Calculated properties

| compound | symmetry | system | theory | result |
|---|---|---|---|---|
| tetragonal barium tungsten oxide | - | ruthenium replacing tungsten, 1 out of 8 | HLE17 | net μ_spin per cell 2 μ_B; maximum local spin moment 1.073 μ_B |
| Cs2HgI4 | P21/m | - | r2SCAN+rVV10 | K/G 2.70; longitudinal sound velocity vL 1.81 km/s; transverse sound velocity 0.90 km/s; vm 1.01 km/s; Debye temperature θD 83 K; minimum lattice thermal conductivity κ_min 0.15 W/(m K) |